r²SCAN run on Ru₂ZnO₅ [Imm2] finished: calculated density = 6.75 g/cm³, energy relative to competing phases = 130 meV/atom, cohesion energy = 4.71 eV per atom, N(E_F) = 0.38 per eV per atom